Simulation summary

Formula & Symmetry & Theory & Conduction-band Fröhlich electron–phonon coupling constant & αh & Polaronic binding energy of a hole [meV] & Polaron mass for holes [m0] & Average LO phonon energy [meV] \\
\hline
K3NbSe4 & Pnma & r2SCAN+rVV10 and r2SCAN & 5.91 & 4.20 & 73 & 4.5 & 16 \\